DFT results

HSE06 gives HfZr2Ni4Ge4 [Immm, no. 71] a conventional cell volume of 326.4 Å³, a number of atoms in the cell of 22 and a volume per atom of 14.84 Å³.
r2SCAN+rVV10 predicts that YAc3Te6 [P2_1/m, no. 11] has a conventional cell volume of 710.0 Å³ and a number of formula units Z of 2.
rVV10 gives B1 MnO a conventional cell volume of 87.92 Å³ and a number of atoms in the cell of 8.
r²SCAN predicts that BC8 Si has a conventional cell volume (16 atoms) of 293.3 Å³.
r²SCAN gives Cd4Bi2O [I4/mmm, no. 139] a conventional cell volume (14 atoms) of 335.7 Å³ and a volume per atom of 23.98 Å³.
PET-OMat-S (machine-learned potential) gives Ru2CuAl [P4/mmm] a conventional cell volume (4 atoms) of 52.72 Å³ and a volume per atom of 13.18 Å³.
r2SCAN+rVV10 predicts that Cs4HgCdSn2 [Pmma] has a conventional cell volume (16 atoms) of 715.8 Å³.
r²SCAN gives LiBF4 [Cmcm, no. 63] a conventional cell volume (Z = 4) of 246.4 Å³.
PET-OMat-S (machine-learned potential) predicts that Ge3Si3N8 [Pm, no. 6] has a conventional cell volume of 162.7 Å³ and a number of formula units Z of 1.
BEEF-vdW gives PtSeS [P2/m, no. 10] (remark: doubtful: it relaxed to a cell whose proportions differ from the given one's by over 8%) a conventional cell volume (Z = 4) of 280.5 Å³.
rev-vdW-DF2 gives InGeTe2 [R-3m, no. 166] a conventional cell volume (hexagonal axes, Z = 3) of 354.5 Å³.
HSE06 predicts that InAu2Al [P4/mmm, no. 123] has a conventional cell volume of 73.75 Å³ and a number of formula units Z of 1.
PBEsol gives CdRh2In [Fm-3m, no. 225] a conventional cell volume of 256.0 Å³, a number of atoms in the cell of 16 and a volume per atom of 16.00 Å³.
r2SCAN+U+rVV10 predicts that NaCuO2 [C2/m, no. 12] has a conventional cell volume of 259.7 Å³, a number of atoms in the cell of 24 and a volume per atom of 10.82 Å³.
r²SCAN predicts that HgCdSeTe [P-4m2, no. 115] has a conventional cell volume of 258.2 Å³, a number of atoms in the cell of 8 and a volume per atom of 32.28 Å³.
HSE06 predicts that Fe2InSi [P4/mmm, no. 123] (remark: doubtful: the cell isn't fully relaxed) has a conventional cell volume (Z = 1) of 59.35 Å³ and a volume per atom of 14.84 Å³.
r²SCAN predicts that PaPO [P4/nmm, no. 129] has a conventional cell volume of 97.68 Å³ and a number of atoms in the cell of 6.
PET-OMAD-S (machine-learned potential) gives Al13Os4 [C2/m, no. 12] a conventional cell volume of 517.3 Å³, a number of atoms in the cell of 34 and a volume per atom of 15.22 Å³.
PBE predicts that TiNiGe [P4/nmm, no. 129] has a conventional cell volume (6 atoms) of 85.52 Å³.
r²SCAN gives Na2SnOsO6 [P2_1/c, no. 14] a conventional cell volume (Z = 2) of 226.8 Å³.
MACE-MPA-0 (machine-learned potential) predicts that Ga6Al2SbAs7 [P3m1, no. 156] has a conventional cell volume (16 atoms) of 389.1 Å³.
MACE-MPA-0 (machine-learned potential) gives TiTaIr2Co4 [Pmm2, no. 25] a conventional cell volume of 103.6 Å³, a number of atoms in the cell of 8 and a volume per atom of 12.95 Å³.
r²SCAN predicts that Rb2AgHgF6 [Fm-3m, no. 225] has a conventional cell volume (40 atoms) of 703.6 Å³.
r2SCAN+rVV10 predicts that Tl3PbZrTe4I [P2_1/c, no. 14] has a conventional cell volume (Z = 4) of 1387 Å³.